Calculated properties

monoclinic LaY₂Co₄Ga₂ [C2/m, monoclinic] was studied in PET-OMat-S (machine-learned potential), where its volume of the conventional unit cell equals 328.9 Å³ and its number of formula units Z equals 2. orthorhombic PdAuSn₈ [C222, orthorhombic] was studied in DFT-PBE, where its volume of the conventional unit cell (Z = 2) equals 511.9 Å³. trigonal ZrTiSe₃Te [P3m1, trigonal] was studied in r2SCAN+rVV10, where its volume of the conventional unit cell equals 151.7 Å³ and its number of formula units Z equals 1. Within DFT-r2SCAN, ZnBr2O4 [I-42d] is found to have a volume of the conventional unit cell (Z = 4) of 476.0 Å³ and a volume per atom of 17.00 Å³. tetragonal TbMgPb [I4/mmm, tetragonal] was studied in DFT-r2SCAN, where its volume of the conventional unit cell equals 316.1 Å³ and its number of formula units Z equals 4. triclinic Sn₂W₃Cl₁₄ [P1, triclinic] was studied in r2SCAN+U+rVV10, where its volume of the conventional unit cell (Z = 2) equals 1020 Å³. Bi2TiO5 [Cmc21] was studied in DFT-r2SCAN, where its volume of the conventional unit cell (Z = 4) equals 496.6 Å³. NiCuAg5Zn [Pmmm] was studied in DFT-PBEsol, where its volume of the conventional unit cell (Z = 1) equals 118.6 Å³. tetragonal Sr₂BiF₂ [I4/mmm, tetragonal] was studied in DFT-PBEsol, where its volume of the conventional unit cell equals 232.0 Å³ and its number of atoms in the cell equals 10. orthorhombic LiNd₄AgO₈ [Cmmm, orthorhombic] was studied in DFT-r2SCAN, where its volume of the conventional unit cell (Z = 2) equals 390.6 Å³ and its volume per atom equals 13.95 Å³. monoclinic Pt₅Se₄ [P2₁/c, monoclinic] was studied in revPBE+D3, where its volume of the conventional unit cell equals 328.1 Å³ and its number of atoms in the cell equals 18. Within HSE06+D3, monoclinic SiGe₃Cl₈ [Pm, monoclinic] is found to have a volume of the conventional unit cell of 371.3 Å³ and a number of formula units Z of 1. Within DFT-PBE, hcp Tc [P63/mmc] is found to have a volume of the conventional unit cell of 28.61 Å³, a number of atoms in the cell of 2 and a volume per atom of 14.30 Å³. tetragonal Cu₃AlS₄ [I-42m, tetragonal] was studied in HISS, where its volume of the conventional unit cell (16 atoms) equals 286.9 Å³ and its volume per atom equals 17.93 Å³. Within MACE-MPA-0 (machine-learned potential), CoAuSn8 [C222] is found to have a volume of the conventional unit cell of 484.9 Å³ and a number of atoms in the cell of 20. Within DFT-r2SCAN, trigonal Al₃₅BN₃₆ [P3m1, trigonal] is found to have a volume of the conventional unit cell (72 atoms) of 739.4 Å³ and a volume per atom of 10.27 Å³.